Simulation summary

compound & space group & functional & remark & result \\
\hline
CuTi(PO₄)₂ & P1 & r2SCAN+U & - & E_hull 45 meV/atom; crystal density 3.47 g/cc \\
Sr₄MoO₆ & C2/c & r2SCAN+U & - & E_hull 27 meV/atom; crystal density 5.39 g/cc \\
Rb₂Te₂O₇ & Pbam & DFT-r2SCAN & - & E_hull 0.0 meV/atom; E_coh 3.71 eV atom⁻¹; crystal density 5.26 g/cc; ΔE_f with SOC -1.337 eV atom⁻¹ \\
C₁₃H₁₃N₃O₂ & P2₁ & r2SCAN+rVV10 & - & E_hull 164 meV/atom; E_coh 5.05 eV atom⁻¹; crystal density 1.36 g/cc \\
Na₂Al₂Se₃ & C2/m & DFT-r2SCAN & - & E_hull 15 meV/atom; E_coh 3.53 eV atom⁻¹; crystal density 3.28 g/cc \\
Rb₃Pm₃ThSe₈ & R3̄m & r2SCAN+rVV10 & 4f levels left out & E_hull 18 meV/atom; crystal density 5.08 g/cc; ΔE_f with SOC -2.003 eV atom⁻¹ \\
CuTaF₆ & C2/m & r2SCAN+rVV10 & - & E_hull 91 meV/atom; E_coh 5.11 eV atom⁻¹; crystal density 5.54 g/cc; ΔE_f with SOC -2.887 eV atom⁻¹ \\
Yb(H2PO2)3 & C2/m & r2SCAN+rVV10 & - & E_hull 62 meV/atom; E_coh 4.29 eV atom⁻¹; crystal density 3.15 g/cc; ΔE_f with SOC -1.546 eV atom⁻¹ \\
Pb₂ScInS₅ & Cmc2₁ & DFT-r2SCAN & - & E_hull 18 meV/atom; E_coh 4.09 eV atom⁻¹; crystal density 5.59 g/cc; ΔE_f with SOC -1.051 eV atom⁻¹ \\
Rb₂Ti(BO₃)₂ & R3̄m & DFT-r2SCAN & - & E_hull 24 meV/atom; E_coh 5.92 eV atom⁻¹; crystal density 3.94 g/cc \\
KAuSe & Cmcm & r2SCAN+rVV10 & - & E_hull 0.0 meV/atom; E_coh 3.28 eV atom⁻¹; crystal density 6.11 g/cc; ΔE_f with SOC -0.788 eV atom⁻¹ \\
K3NdSm2Se6 & C2/m & r2SCAN+rVV10 & 4f levels left out & E_hull 1 meV/atom; crystal density 4.79 g/cc \\
C₁₈F₁₆ & P1̄ & r2SCAN+rVV10 & - & E_hull 340 meV/atom; E_coh 5.36 eV atom⁻¹; crystal density 2.15 g/cc \\
Cs₃Eu(AsO₄)₂ & P2₁/m & DFT-r2SCAN & - & E_hull 0.0 meV/atom; E_coh 4.41 eV atom⁻¹; crystal density 5.05 g/cc \\
Li3MnV(P2O7)2 & P1 & r2SCAN+U & - & E_hull 13 meV/atom; crystal density 2.90 g/cc \\
Ag₃ZrF₇ & Cm & DFT-r2SCAN & - & E_hull 15 meV/atom; E_coh 4.34 eV atom⁻¹; crystal density 5.69 g/cc \\